GFN1-xTB (tight binding) gives In5GaN6 (space group P3m1) a volume of the conventional unit cell of 198.6 Å³ and a number of atoms in the cell of 12.
optB88-vdW gives SnTaTe4 (space group P-6m2) a volume of the conventional unit cell (Z = 1) of 188.1 Å³.
r2SCAN+D3(BJ)-ATM gives Nb2TiMoC4 (space group I-4m2) a unit-cell volume (16 atoms) of 170.7 Å³.
r2SCAN gives V2GaN (space group P63/mmc) a unit cell volume of 93.28 Å³ and a number of atoms in the cell of 8.
r2SCAN+rVV10 gives MgInAsTe (space group Pmn2_1) a unit cell volume (8 atoms) of 244.2 Å³.
PBEsol gives Na2TeO4 (disodium tellurate) (space group I4/mmm) a unit cell volume of 183.8 Å³, a number of atoms in the cell of 14 and a volume per atom of 13.13 Å³.
PET-OMAD-S+D3(BJ) (machine-learned potential) gives Ba2LaNbO6 (space group C2/m) a unit-cell volume of 314.5 Å³, a number of atoms in the cell of 20 and a volume per atom of 15.73 Å³.
PBEsol gives BaSi4 (space group I4/mmm) a unit-cell volume (10 atoms) of 208.8 Å³.
PBE predicts that PbSnSSe (space group Pmm2) has a cell volume of 113.0 Å³ and a number of formula units Z of 1.
rev-vdW-DF2 gives Sn5Se6 (space group R-3m) a volume of the conventional unit cell (hexagonal axes, 33 atoms) of 888.2 Å³.
r2SCAN0 gives Rb2PtF6 (rubidium hexafluoroplatinate(IV)) (space group P-3m1) a unit cell volume of 144.6 Å³, a number of atoms in the cell of 9 and a volume per atom of 16.07 Å³.
MACE-MPA-0 (machine-learned potential) predicts that FeZnSSe (space group Cm) (remark: doubtful) has a unit cell volume of 167.5 Å³ and a number of formula units Z of 2.